DFT results

According to DFT (PBEsol), idealized high-cristobalite GaPO$_{4}$ has a unit-cell volume of 451.4 Å³ and a number of formula units Z of 4. According to revTPSS, ferroelectric NaNO$_{2}$ has a unit-cell volume of 110.7 Å³ and a number of formula units Z of 2. According to DFT (r2SCAN), Cu3Sn (space group P63/mmc) has a unit-cell volume (Z = 2) of 112.3 Å³ and a volume per atom of 14.04 Å³. At the DFT (r2SCAN) level, the lanthanum thallium iodide La$_{10}$Tl$_{3}$I$_{4}$ (space group P31m) shows a unit-cell volume (17 atoms) of 560.5 Å³. At the r²SCAN+rVV10 level, In3Sn4P3S4 (space group R3m) shows a unit-cell volume (hexagonal axes) of 1049 Å³ and a number of atoms in the cell of 42. According to hybrid DFT (HSE06), the Ag-Au compound Ag$_{5}$Au$_{2}$ (space group I4/mmm) has a unit-cell volume (14 atoms) of 247.0 Å³. According to PBE+U, the potassium yttrium vanadium oxide KYV$_{2}$O$_{7}$ (space group P4/mmm) has a unit-cell volume of 144.7 Å³ and a number of atoms in the cell of 11. According to DFT (PBEsol), As8 B1 Ga7 (space group Pm) has a unit-cell volume of 340.5 Å³, a number of formula units Z of 1 and a volume per atom of 21.28 Å³.